First-principles data

compound & space group & system & functional & calculated band gap [eV] & experimental value \\
\hline
C13H12CuN2O8 & P-1 & - & HSE & 3.86 & - \\
NOCl & Pnma & at 2 GPa & HSE06+D3 & 2.67 & - \\
C54-TiSi2 & - & (001)-plane biaxial strain: -3.6%, cell clamped out of plane & HSE & 0.00 & unstrained TiSi2 (face-centred orthorhombic, Fddd): band gap = 0 eV (a metal, no gap) \\
LaIn2AlSe6 & C2/c & - & HSE & 2.16 & - \\
GdRhAsO & P4/nmm & - & HSE & 0.00 & - \\
TaSe & R-3m & - & r2SCAN+rVV10 & 0.00 & - \\
NiPtRhO6 & P-31c & - & HSE & 0.00 & - \\
RbCdBiF6 & P312 & - & DFT-LDA & 4.41 & - \\
Cs2HgU3S8 & Cm & - & r2SCAN+rVV10 & 0.00 & - \\
SrInSiH & P3m1 & - & MGGAC & 1.04 & - \\
LiI & P-3m1 & +1% axial strain in the [1-100] direction & HSE06+D3 & 5.20 & unstrained LiI (NaCl structure, Fm-3m): band gap = 6.1 eV \\
Zn2Al2O5 & Ima2 & - & DD-r2SCANH & 5.34 & - \\